Computed values

Task: estimate the r2SCAN+U result for SrMn6O12 (space group C2/m).
Answer: conduction-band density-of-states effective mass 4.8 mₑ, electron effective density of states (Nc) at room temperature 2.6e+20 cm⁻³, energy of the next same-spin conduction band above the lowest conduction band 0.11 eV, hole mass 3.7 mₑ, density-of-states mass m_d* for holes 6.3 mₑ and N_V (300 K) 4e+20 cm⁻³

Task: estimate the r2SCAN shifted to the HSE06 gap result for Y2Zr8O19 (space group P-4m2).
Answer: optical absorption edge at 1 μm⁻¹ (direct transitions only) 4.70 eV, calculated absorption onset energy minus bandgap 1.03 eV, optical absorption edge at 10 μm⁻¹ (direct transitions only) 5.53 eV, coefficient of direct absorption for 589 nm light 0.00 per μm and ideal solar conversion efficiency of a 0.5 micron thick PV cell without phonon-assisted absorption 0.0 %

Q: What does r2SCAN+U give for CrAmCmHfO6 (space group F-43m)?
A: The M_tot is 3 μB per formula unit and the spontaneous magnetization is 0.28 T.

Q: What does r2SCAN and r2SCAN+rVV10 give for Bi3InS6 (space group R3m) (remark: signs depend on the cell's orientation)?
A: The ionic Pockels coefficient r33 is -1.25 pm/V, the ionic Pockels coefficient r51 is 1.20 pm/V, the ionic Pockels coefficient r22 is -1.04 pm/V and the ionic Pockels coefficient r13 is 0.20 pm/V.

Q: What does r2SCAN+U give for the FeO(111) surface (space group C2/m) (FeO termination above FeO)?
A: The surface energy is 1.52 J m-2.

Task: estimate the r2SCAN result for NaIO3 (space group Pnma).
Answer: Bader volume averaged over Na sites 8.2 Å3, Bader volume averaged over I sites 17.1 Å3 and Bader volume averaged over O sites 16.2 Å3

Task: estimate the r2SCAN result for Hf2MoIr (space group Fm-3m).
Answer: m(Mo) 0.14 Bohr magnetons and m(Ir) 0.05 Bohr magnetons

Q: What does r2SCAN give for Mg5In12Sn2 (space group C2/m)?
A: The average partial charge on magnesium by Bader partitioning is 1.41 e, the average partial charge on indium by Bader partitioning is -0.52 e and the average partial charge on tin by Bader partitioning is -0.39 e.

Task: estimate the r2SCAN+rVV10 shifted to the HSE06 gap result for KAcTe2 (space group P6_3/mmc).
Answer: long-wavelength limit of the optical refractive index n_∞ 2.35, optical permittivity ε_opt 5.50, index of refraction at 589 nm 2.56, Δn (long-wavelength limit) 0.088, Δn at 589 nm 0.123 and optical absorption edge at 1 μm⁻¹ (direct transitions only) 2.84 eV

Q: What does r2SCAN give for YPdP (space group P6_3/mmc)?
A: The CIELAB lightness is 74, the a* is -5, the b* coordinate in CIELAB colour space is 7 and the C* (CIELAB color) is 9.

Q: What does r2SCAN give for LaPd2Al3 (space group P6/mmm)?
A: The La RMS displacement per axis at 298 K is 0.077 Å, the Pd RMS displacement per axis at 298 K is 0.089 Å and the Al RMS displacement per axis at 298 K is 0.086 Å.

Task: estimate the HSE06 result for SrLaNO (space group R3m).
Answer: calculated minimum direct band gap 2.682 eV